DFT results

1. NaLi2PuCl6 (R3): r²SCAN unit-cell volume (hexagonal axes) 710.7 Å³, number of formula units Z 3
2. ScLaSi2 (Amm2): BLYP unit-cell volume 188.0 Å³, number of atoms in the cell 8
3. magnesium metagermanate (R32): SevenNet-l3i5 (machine-learned potential) unit-cell volume (hexagonal axes, 30 atoms) 301.2 Å³, volume per atom 10.04 Å³
4. Ge3Si (R3m): GGA-PBEsol unit-cell volume (hexagonal axes) 266.2 Å³, number of formula units Z 3, volume per atom 22.18 Å³
5. Sn3Rh9Y3As2 (P-62m): r²SCAN unit-cell volume (17 atoms) 293.8 Å³
6. Zr5P2Te4 (R-3m): r2SCAN+rVV10 unit-cell volume (hexagonal axes, 33 atoms) 776.5 Å³, volume per atom 23.53 Å³
7. GaFe3O6 (Pna21): r²SCAN unit-cell volume (Z = 4) 420.0 Å³
8. ZnNi3Ti2 (P-3m1): r²SCAN unit-cell volume (12 atoms) 152.3 Å³
9. Zn2GeSiAs4 (I-4): WC unit-cell volume 358.5 Å³, number of atoms in the cell 16
10. CaGe2Ir2 (I4/mmm): optB88-vdW unit-cell volume (Z = 2) 191.0 Å³
11. IrRhCr4 (F-43m): r²SCAN unit-cell volume 291.4 Å³, number of formula units Z 4
12. Sn4Ag3Co5Zr4 (P-43m): r²SCAN unit-cell volume 271.6 Å³, number of formula units Z 1, volume per atom 16.97 Å³
13. Sr2BaI6 (C2/m): r2SCAN+rVV10 unit-cell volume (18 atoms) 850.7 Å³
14. GaZnAu (P-62m): GGA-PBEsol unit-cell volume (Z = 3) 147.7 Å³
15. Mo4TaNb (P3m1): BEEF-vdW unit-cell volume 99.40 Å³, number of atoms in the cell 6, volume per atom 16.57 Å³
16. InLa2N (Cmcm): r²SCAN unit-cell volume (16 atoms) 390.7 Å³
17. MnPaGe (Pnma): r²SCAN unit-cell volume (12 atoms) 227.6 Å³, volume per atom 18.97 Å³
18. Al4CoRh2 (R-3m): optPBE-vdW unit-cell volume (hexagonal axes, 21 atoms) 304.2 Å³
19. Sc2Ge2S5 (P-3m1): rev-vdW-DF2 unit-cell volume 186.0 Å³, number of atoms in the cell 9
20. WNbTa2O8 (P-1): GGA-PBEsol unit-cell volume (Z = 1) 137.7 Å³
21. lead(II) telluride (Pm-3m): r2SCAN+rVV10 unit-cell volume (2 atoms) 61.81 Å³
22. AlB2-type calcium disilicide: GGA-PBEsol unit-cell volume (3 atoms) 59.39 Å³, volume per atom 19.80 Å³
23. IrOsNb (I41/amd): r²SCAN unit-cell volume 365.8 Å³, number of atoms in the cell 24, volume per atom 15.24 Å³
24. Al2InAs2Sb (P3m1): PBEsol+D3 unit-cell volume (Z = 1) 158.8 Å³
25. Al3CoO6 (R3): r2SCAN+U unit-cell volume (hexagonal axes) 255.3 Å³, number of atoms in the cell 30
26. Sc3Ni2Hg (P4/mmm): rMS-RPBEl unit-cell volume (6 atoms) 106.8 Å³, volume per atom 17.81 Å³
27. GaZn2O2N (P63mc): r²SCAN unit-cell volume (Z = 2) 139.7 Å³, volume per atom 11.64 Å³
28. FeMn2NaO6 (C2/m): r2SCAN+U unit-cell volume 245.4 Å³, number of formula units Z 2
29. Ni2HfSi2 (I4/mmm): LDA unit-cell volume (Z = 2) 129.6 Å³, volume per atom 12.96 Å³
30. SnGe3 (P-4m2): r²SCAN unit-cell volume 103.1 Å³, number of formula units Z 1
31. C10H4N4S4 (P21/c): r2SCAN+rVV10 unit-cell volume (44 atoms) 557.9 Å³
32. pretulite (scandium orthophosphate): r²SCAN unit-cell volume 252.1 Å³, number of atoms in the cell 24